Computed values

Task: estimate the r2SCAN result for La4O4SeS2 (#38).
Answer: refractive index na (E ∥ a) 2.647, nb 2.263 and index of refraction for c-polarized light 2.179

Task: estimate the PET-OMat-S (machine-learned potential) result for AlAuNiZr (#164).
Answer: average volume per atom 17 A^3/atom

Task: estimate the r2SCAN+rVV10 result for Bi2SnLa4 (#122).
Answer: partial DOS of La 5d states at EF per eV and La atom 1.08, partial DOS of La 4f states at EF per eV and La atom 0.10, partial DOS of Sn 5s states at EF per eV and Sn atom 0.008, partial DOS of Sn 5p states at EF per eV and Sn atom 0.17, partial DOS of Bi 6s states at EF per eV and Bi atom 0.009 and partial DOS of Bi 6p states at EF per eV and Bi atom 0.13

Task: estimate the r2SCAN result for Ba2Pt5B4 (C2/m).
Answer: 450 nm reflectance 46 %, 550 nm reflectance 43 %, 633 nm reflectance 46 % and 650 nm reflectance 46 %